Simulation summary

formula  space group  method  result
AgPd₂Y₄  R3̄m  DFT (r2SCAN)  unit cell volume (hexagonal axes, 21 atoms) 517.0 Å³; volume per atom 24.62 Å³
Ru₃V₂  I4/mmm  AM05  conventional cell volume 132.7 Å³; number of formula units Z 2
ordered Sn₀.₅Si₀.₅O₂  P2₁  SevenNet-0 (machine-learned potential)  volume of the conventional unit cell (12 atoms) 199.2 Å³; volume per atom 16.60 Å³
cinnabar mercuric telluride  P3₁21  r²SCAN+rVV10  cell volume (6 atoms) 185.0 Å³
LuNaO₆P₂  R3  DFT (PBEsol)  cell volume V (hexagonal axes, 30 atoms) 416.6 Å³
Na3TlF6  P-31c  DFT (r2SCAN)  volume of the unit cell 301.0 Å³; number of formula units Z 2
α-manganese arsenide  -  rev-vdW-DF2  cell volume V (Z = 2) 61.96 Å³; volume per atom 15.49 Å³
2H-vanadium ditelluride  -  rev-vdW-DF2  cell volume (Z = 2) 150.7 Å³; volume per atom 25.12 Å³